Computed values

## rhombohedral BiCa$_{2}$O$_{6}$Sb in R$\bar{3}$
DFT-r2SCAN results
polycrystalline shear modulus in the Voigt-Reuss-Hill approximation: 62.46 GPa
polycrystalline Young's modulus (Hill): 161.7 GPa
elastic stiffness constant C$_{11}$: 246.1 GPa
elastic stiffness constant C$_{12}$: 112.3 GPa

## LaRh3Si7 in R-3c
DFT-r2SCAN results
5d-projected electron count per La site in the occupied bands: 2.3
E$_{F}$-referenced center of mass of the occupied La 5d partial DOS: -4.12 eV
4f-projected electron count per La site in the occupied bands: 0.2
E$_{F}$-referenced center of mass of the occupied La 4f partial DOS: -2.79 eV
4d-projected electron count per Rh site in the occupied bands: 8.3
E$_{F}$-referenced center of mass of the occupied Rh 4d partial DOS: -4.05 eV

## tetragonal HfS$_{8}$Si$_{2}$Ti in I$\bar{4}$m2, uniaxial strain ε = -2.25% along [100]
rev-vdW-DF2 results
volume per atom: 19.7 Å3/atom

## hexagonal In$_{3}$Pt$_{2}$RhY$_{3}$ in P$\bar{6}$2m
DFT-r2SCAN results
EFG V$_{zz}$ (Y): 2.18 ×10²¹ V/m²
η of the EFG at Y: 0.13
EFG V$_{zz}$ (Rh): 5.44 ×10²¹ V/m²
η of the EFG at Rh: 0.00
EFG V$_{zz}$ (In): -1.35 ×10²¹ V/m²
η of the EFG at In: 0.34

## BeIBr in Ima2
r²SCAN+rVV10 results
computed direct gap E$_{g}$^dir: 4.96 eV
computed E$_{g}$^SOC: 4.74 eV

## tetragonal Co$_{8}$Cu$_{2}$NbTa in P$\bar{4}$m2, 2/2 SL
DFT-PBEsol results
magnetic moment: 0.39 μB per atom

## BiAsN in Cm
r²SCAN+rVV10 results
distance to the convex hull: 101 meV per atom
cohesive energy per atom: 3.41 eV atom⁻¹
mass per unit volume: 5.67 g cm⁻³
DFT+SOC formation energy: 0.085 eV atom⁻¹

## monoclinic O$_{6}$PbSe$_{2}$ in P2$_{1}$/c, conduction electrons
HSE06 + SOC results
absolute Seebeck coefficient S(T = 600 K) at doping level N = 1e+18 cm⁻³: -616 μV/K
absolute Seebeck coefficient S(T = 600 K) at doping level N = 1e+19 cm⁻³: -419 μV/K
absolute Seebeck coefficient S(T = 600 K) at doping level N = 1e+20 cm⁻³: -227 μV/K
absolute Seebeck coefficient S(T = 600 K) at doping level N = 1e+21 cm⁻³: -73 μV/K

## rhombohedral Cl$_{4}$GaNp in R$\bar{3}$m
r²SCAN+rVV10 shifted to the HSE06 gap results
direct absorption onset at α = 1 μm⁻¹: 3.67 eV
computed blueshift of the absorption onset from the bandgap: 0.27 eV
direct absorption onset at α = 10 μm⁻¹: 4.67 eV
589 nm absorption coefficient due to k-conserving transitions: 0.00 per μm
limiting efficiency of a 0.5-micrometre-thick solar cell based on the direct absorption spectrum: 0.4 %

## Hf2Cr3Mn in C2/m
DFT-r2SCAN results
ρ × λ (worst axis): 25.1 ×10⁻¹⁶ Ω m²
current spin polarization: 10 %

## cubic Ba$_{2}$ScCmO$_{6}$ in Fm$\bar{3}$m
DFT-r2SCAN results
computed E$_{g}$^SOC: 0.00 eV

## tetragonal In$_{3}$Mg$_{4}$Pd in P4/mmm
DFT-r2SCAN results
C11: 83.1 GPa
C12: 37.9 GPa
C13: 47.1 GPa
C33: 68.2 GPa
C44: 18.5 GPa
C66: 34.8 GPa

## orthorhombic Al$_{3}$Co in Cmcm
DFT-r2SCAN results
magnetic moment: 0.00 μB per atom

## tetragonal Bi$_{3}$O$_{2}$Se$_{3}$ in I4/mmm
r²SCAN+rVV10 results
first-order pressure coefficient of the electronic gap: -11.7 meV/GPa
computed derivative of the band gap with respect to ln V: 0.78 eV
computed rate of change of the minimum vertical gap with the natural logarithm of volume: 0.81 eV
bulk modulus of elasticity: 66.2 GPa

## InCl$_{3}$ (indium trichloride), ultrathin sheet
DFT-PBEsol results
m$_{e}$*: 0.76 m₀

## AsSAt in P21/m
DFT-PBEsol results
lowest optical phonon frequency at Γ (imaginary shown as negative): 46.17 cm⁻¹

## tetragonal Al$_{4}$Cu$_{3}$GaY$_{2}$ in P$\bar{4}$m2
DFT-r2SCAN results
wavelength of the reflectance dip: 630 nm
reflectivity at the dip: 45 %

## orthorhombic zirconium phosphate tungstate, H$_{\mathrm{i}}$ defect
r²SCAN with HSE06 band edges results
emission bandwidth at 300 K for hole capture by a center of charge 0: 0.88 eV

## tetragonal AlBO$_{4}$Zn in I$\bar{4}$, 8 GPa
DFT-r2SCAN results
remark: without LO-TO splitting
top zone-centre optical mode: 976 cm⁻¹

## tetragonal BiFeO$_{4}$ in I4$_{1}$/a
r²SCAN+U results
basal-plane hole effective mass: 10 m₀
effective hole mass along the crystallographic c axis: 2.9 m₀

## CaCu5-type LaNi5 in P6/mmm, (30-31) surface
DFT-r2SCAN results
surface energy: 1.86 J/m²

## Pa-3 CoS2(100) on R-3m NaInS2(10-14)
r²SCAN+rVV10 results
shortest interfacial contact distance: 2.75 Å
interfacial dipole shift: 0.218 eV

## tetragonal AgAs$_{2}$In$_{3}$Te$_{2}$ in P$\bar{4}$m2
PET-OMat-S (machine-learned potential) results
elastic stiffness constant C$_{44}$: 24.29 GPa
Hill-averaged Poisson ratio: 0.308
aggregate compressional wave velocity V$_{P}$: 3.451 km s⁻¹
shear sound speed (polycrystalline): 1.818 km s⁻¹
Debye characteristic temperature from elastic data: 190.2 K

## AgSc(CO3)2 in P63/m, (0001) surface
DFT-r2SCAN results
E$_{vac}$ − E$_{VBM}$: 5.89 eV

## HfRu5Cu2 in Pma2
DFT-r2SCAN results
E$_{form}$: -0.15 eV atom⁻¹

## monoclinic Ga$_{2}$Ge$_{4}$La$_{3}$ in C2/m
DFT-r2SCAN results
E$_{form}$: -0.80 eV atom⁻¹

## orthorhombic RuB$_{2}$ (ruthenium diboride) in Pmmn, dilute limit of Al doping
DFT-r2SCAN results
remark: it replaces Ru
enthalpy of solution at saturation: 1.31 eV
volume change: -0.7 Å³ per solute atom

## triclinic BiO$_{5}$PbV in P$\bar{1}$
DFT-r2SCAN results
dimensionless Fröhlich hole–phonon coupling constant: 4.40
stabilisation energy of the hole polaron: 213 meV
hole-polaron mass m$_{pol}$: 6.8 m₀
effective longitudinal optical phonon frequency: 45 meV

## CaV2(PO4)2 in C2/c
r²SCAN+U results
bulk modulus B: 93 GPa

## monoclinic CoFe$_{3}$Ni$_{6}$ in P2$_{1}$/m
DFT-r2SCAN results
d$_{NN}$(Ni–Ni): 2.43 Å
shortest Fe–Co bond length: 2.44 Å
shortest Fe–Ni bond length: 2.45 Å

## tetragonal N$_{4}$NbTi$_{3}$ in I4/mmm
GFN1-xTB (tight binding) results
lowest optical phonon frequency at Γ (imaginary shown as negative): 150.3 cm⁻¹

## monoclinic O$_{8}$RuS$_{2}$ in C2/m
r²SCAN+rVV10 results
distance to the convex hull: 17 meV per atom
cohesive energy per atom: 4.45 eV atom⁻¹
mass per unit volume: 3.48 g cm⁻³